InN<sub>2</sub>Sc<sub>3</sub> in #194, temperature: 900 / HSE06 (remark: without scattering by electrons; metallic, and in good metals electrons carry most of the heat; the lattice part leaves out scattering by electrons, so may be too high) / lattice thermal conductivity along the most conductive direction at 900 K from the Boltzmann transport equation with HSE06 5.00 W m-1 K-1 / HSE06-BTE average κ<sub>lat</sub> at 900 K with no isotope scattering 4.11 W m-1 K-1 / a-axis lattice thermal conductivity at 900 K (BTE, HSE06) 5.00 W m-1 K-1 / lattice contribution to the thermal conductivity along b at 900 K (Boltzmann transport, HSE06 hybrid functional) 5.00 W m-1 K-1 / component of the lattice thermal conductivity tensor along c at 900 K (DFT-HSE06, BTE) 2.31 W m-1 K-1
Ba2HgTeO6 in Fm-3m / r²SCAN / calculated band gap E<sub>g</sub> 0.40 eV
AuPdV in #107 / r²SCAN / formation energy per atom -0.23 eV/atom
Al<sub>2</sub>Hf<sub>6</sub>Mn in #189 / r²SCAN (remark: metallic, and in good metals electrons carry most of the heat) / bulk-to-shear modulus ratio 1.79 / speed of sound (longitudinal) 4.08 km/s / shear-wave speed c<sub>s</sub> 2.31 km/s / average elastic wave velocity v<sub>m</sub> 2.57 km/s / Debye temp. 283 K / glass limit of κ<sub>lat</sub> 0.66 W m-1 K-1
AuCu2Zn in I-4m2, (100) surface, 5.6 Å film / HSEsol / electronic density of states near the Fermi level (within about 0.2 eV) 0.240 states/eV per atom
Al<sub>4</sub>AuCu(001) in #123, top layer Au, then 2 Al and, on the other side, top layer 2 Al, then Cu / r²SCAN / mean surface excess energy per unit area 1.61 J m-2 / average isotropic surface stress (positive = tensile) 0.5 N/m
C<sub>3</sub>N<sub>6</sub>ScY in #8 / r²SCAN / E<sub>onset</sub> (α = 10 μm⁻¹) 3.454 eV / power reflection coefficient at 589 nm 17.13 % / refractive index at 589 nm 2.412 / k at 589 nm 0.000 / refractive index at 193 nm 1.970 / k at 193 nm 1.005
amorphous Si61Ta18Al16Ti5 oxide / r²SCAN (remark: a learned potential made the glass) / calculated gap with tail states 3.432 eV
S<sub>4</sub>Sc<sub>3</sub> in #65 / r²SCAN / unscreened free-electron (Drude) plasma energy 3.66 eV / minimum Drude plasma frequency over polarization directions 3.29 eV / lowest plasmon energy 1.39 eV / interband absorption onset energy 2.65 eV / above-plasmon transparency window width 1.26 eV / total solar absorptance of an opaque surface 66 %
Sr6SbP5 in P31m, on the lattice of Ca6SbP5 / GAM / calculated minimum direct energy gap 1.194 eV
PbSnP4N8 in Cm / r2SCAN+rVV10 / volume per atom 13.8 Å3/atom
Mg2Cu3Zn in P63/mmc / r²SCAN / orbital-resolved DOS at E<sub>F</sub> for Cu 3d (eV⁻¹ per Cu atom) 0.080 / orbital-resolved DOS at E<sub>F</sub> for Zn 3d (eV⁻¹ per Zn atom) 0.005